Calculated properties

Formula; Space group; Method; Calculated band gap [eV]
C6H6N2O2; No. 14; HSE06 hybrid DFT; 2.1